Simulation summary

[r²SCAN with spin-orbit coupling] BiGeTe3 (P-31m): E_inv (r2SCAN, negative for inverted bands) = 0.07 eV